Computed values

Q: What does r²SCAN+rVV10 give for the (010) surface of Li6Cd2ZnSi3Se12 (space group Pmn21) (against: water)?
A: The surface ionization potential (semilocal DFT) is 5.83 eV and the surface electron affinity χ from a semilocal functional is 3.35 eV.

Task: estimate the r²SCAN+U result for Pd₂Co₂O₇ (space group Fd3̄m).
Answer: imaginary dielectric function ε_2 (interband only) at 3 eV 11 and imaginary dielectric function ε_2 (interband only) at 5 eV 7.6

Task: estimate the r²SCAN with HSE06 band edges result for a zinc interstitial in WZn₂O₄ (space group C2/c) (remark: further charges may be stable).
Answer: (0/2+) thermodynamic transition level above the valence band edge 1.07 eV

Q: What does r2SCAN give for Mo₂InCuO₈ (space group C2/c)?
A: The 1D u_rms(Cu) at 298 K is 0.098 Å, the 1D u_rms(In) at 298 K is 0.074 Å, the 1D u_rms(Mo) at 298 K is 0.067 Å and the 1D u_rms(O) at 298 K is 0.086 Å.

Task: estimate the r²SCAN+rVV10 result for Pm-3m CoAl(110) on Pnma CaSnO3(001) (remark: this method failed a lab check: work of separation).
Answer: work of separation per unit area 2.27 J m-2

Q: What does r²SCAN+rVV10 give for NdCl3·6H2O (space group P2/c)?
A: The bulk modulus is 26 GPa.

Task: estimate the r²SCAN+U result for Cr₂YSr₃O₈ (space group P1).
Answer: per-atom electron population of the occupied Y(4d) states 1.2, band center ε_4d − E_VBM of occupied Y states -3.13 eV, per-atom electron population of the occupied Cr(3d) states 4.0, band center ε_3d − E_VBM of occupied Cr states -3.01 eV, per-atom electron population of the occupied O(2p) states 5.1 and band center ε_2p − E_VBM of occupied O states -2.92 eV

Task: estimate the r2SCAN result for Sn₂P₂O₁₂S (space group Cc).
Answer: convex hull distance ΔE_hull 0.0 meV/atom, cohesion energy 4.91 eV per atom, mass density 3.68 g cm⁻³ and spin-orbit-corrected formation energy per atom -1.949 eV per atom

Task: estimate the HSE06 + spin-orbit coupling result for electrons as charge carriers in MgBaS₂ (space group Pmmn).
Answer: (PF/τ)_max (300 K) 3.2 ×10¹⁰ W/(m K² s), (PF/τ)_max (600 K) 9.1 ×10¹⁰ W/(m K² s) and (PF/τ)_max (900 K) 22 ×10¹⁰ W/(m K² s)

Task: estimate the r2SCAN result for NaAgB₂F₈ (space group R3̄).
Answer: volume 11 A^3/atom

Q: What does r²SCAN+rVV10 with HSE06 band edges give for S on O's site in C12H12Br2CdN2O2 (space group P-1)?
A: The (0/2+) thermodynamic transition level above the valence band edge is 0.00 eV and the (0/2+) thermodynamic transition level below the conduction band edge is 3.48 eV.

Q: What does r²SCAN with HSE06 band edges give for sulfur on the cadmium site in Zn₂CdS₃ (space group Cc) (at the chemical potential limit most favorable to the defect)?
A: The ΔE_f(q = +2) with the Fermi energy at the VBM is 1.32 eV, the ΔE_f(q = +1) with the Fermi energy at the VBM is 1.42 eV, the ΔE_f(q = 0) with the Fermi energy at the VBM is 2.21 eV, the ΔE_f(q = -1) with the Fermi energy at the VBM is 4.05 eV and the ΔE_f(q = -2) with the Fermi energy at the VBM is 6.14 eV.

Q: What does HSE06 give for WIrTe₄ (space group Cm)?
A: The maximum absolute site-projected moment within W spheres is 0.64 μ_B.

Task: estimate the r2SCAN result for amorphous W65Mo35 (remark: a learned potential made the glass).
Answer: ρ 15.557 g cm⁻³, average CN 12.883, average distance between bonded atoms 2.889 Å and energy of formation 0.388 eV per atom

Q: What does r2SCAN give for Th₂C₃ (space group I4̄3d)?
A: The Fermi-level density of states g(E_F) in the presence of SOC is 0.33 per eV per atom.

Task: estimate the r2SCAN result for MnRh3Ge2 (space group P63/mmc).
Answer: real dielectric function ε_1(633 nm) -2.2 and imaginary dielectric function ε_2(633 nm) 20